First-principles data

NbNS [No. 71] by DFT (r2SCAN) => volume of the conventional unit cell 173.7 Å³, number of atoms in the cell 12
AlNi5Mn [No. 123] by DFT (r2SCAN) (remark: not the ground state; doubtful) => volume of the conventional unit cell (Z = 1) 84.43 Å³
Zn3CoSc [No. 2] by DFT (r2SCAN) => unit cell volume (10 atoms) 149.9 Å³, volume per atom 14.99 Å³
Hf5In2N3 [R-3m] by PET-OMat-S (machine-learned potential) => volume of the unit cell (hexagonal axes, Z = 3) 476.3 Å³, volume per atom 15.88 Å³